DFT results

At the SevenNet-l3i5 (machine-learned potential) level, Pd₄Cu₃Sn₂ in C2/m ((100) in-plane biaxial strain of +1%) shows a mean atomic volume of 15.6 Å^3/atom.

According to r²SCAN, MgPt₂Au₈ in C2/m has a mean atomic volume of 16.9 Å^3/atom.

At the r²SCAN level, InGa₃P₂As₂ in R3m shows a mean atomic volume of 22.8 Å^3/atom.

According to r²SCAN, Hf4Cr2In5 in P2/m has a mean atomic volume of 20.9 Å^3/atom.

At the rVV10 level, Hf₃TiSe₅Te₃ in P3m1 (under 8 GPa) shows a mean atomic volume of 23.1 Å^3/atom.

According to r2SCAN+U, Mn2AlO2F3 in P-1 has a mean atomic volume of 12.5 Å^3/atom.

At the HSE06 level, InGeTe2 in R-3m (+1.5% biaxial strain in the (0001) plane) shows a mean atomic volume of 28.4 Å^3/atom.

At the PBEsol level, Ruddlesden-Popper Sr2SnO4 in I4/mmm (at 6 GPa) shows a mean atomic volume of 14.2 Å^3/atom.

According to PBEsol, FePd2Ni5 in I4/mmm (at 3 GPa) has a mean atomic volume of 11.5 Å^3/atom.

At the r2SCAN+rVV10 level, In(SeO₃)(OH) in P1̄ shows a mean atomic volume of 12.7 Å^3/atom.

At the r²SCAN level, Rb2CeTeO6 in Fm-3m shows a mean atomic volume of 14.9 Å^3/atom.

According to r²SCAN, Y₂HfTaN₄ in P2/m has a mean atomic volume of 12.5 Å^3/atom.